Computed values

orthorhombic Sr3Ga2P4 [Pnnm, No. 58]
functional: r²SCAN+rVV10
m_e* along c: 0.14 m_0
effective electron mass in the a direction: 1.3 m_0
electron mass parallel to the b-axis: 1.7 m_0

KSb2 [C2/m]
functional: r²SCAN+rVV10 shifted to the HSE06 gap
computed energy difference ΔE (absorption onset minus band gap): 0.50 eV
direct absorption edge (α = 10 μm⁻¹): 1.35 eV
coefficient of direct absorption for 589 nm light: 31 per μm
ideal solar conversion efficiency of a 0.5 micron thick PV cell without phonon-assisted absorption: 15.7 %

KLaPuCl6 [P-31c]
functional: HSE06
computed minimum vertical gap between the valence and conduction bands: 1.61 eV

trigonal Ti4Au2CN [P-3m1, No. 164]
functional: r2SCAN
nearest-neighbour Ti–N distance: 2.09 Å
nearest-neighbour Ti–C distance: 2.11 Å
nearest-neighbour Ti–Au distance: 2.84 Å

amorphous indium silicon oxide (Si/(In+Si) = 0.3)
functional: r²SCAN+rVV10
remark: a learned potential made the glass
mean Born effective charge of indium: 3.23 e
mean Born effective charge of oxygen: -1.95 e
mean Born effective charge of silicon: 3.23 e

Tl2YNpO6 [Fm-3m]
functional: r2SCAN
highest-frequency O NQR line: 0.498 MHz

monoclinic Rb2AuGaH6 [Cm, No. 8]
functional: HSE06
computed bandgap energy: 4.81 eV

cubic CaRhCu4 [F-43m, No. 216]
functional: r2SCAN
⟨q_Bader⟩(Ca): 1.32 e
⟨q_Bader⟩(Rh): -0.66 e
⟨q_Bader⟩(Cu): -0.17 e

orthorhombic Sr3In2P4 [Pnnm, No. 58]
functional: r²SCAN+rVV10
compression modulus: 49 GPa

monoclinic FePdTe4 [P2/m, No. 10]
functional: r²SCAN+rVV10
nearest-neighbour Fe–Te distance: 2.64 Å
nearest-neighbour Pd–Te distance: 2.70 Å

NiAl(110)/single-layer MoSi2N4 contact
functional: r²SCAN+rVV10 with HSE06 band edges
remark: this method failed a lab check: a barrier's change between two contacts, against spectra
E_c − E_F at the interface: 1.016 eV
E_F − E_v at the interface: 1.361 eV

orthorhombic YW2Fe10 [Immm, No. 71]
functional: r²SCAN+SOC
MCA constant: 0.54 MJ/m³
magnetic anisotropy energy (MAE): 0.059 meV per magnetic atom
anisotropy field: 0.88 T
magnetic hardness parameter κ: 0.54
theoretical limit of the magnetic energy product (BH)_max: 461 kJ/m³
total spin magnetisation (μ₀M_spin): 1.52 T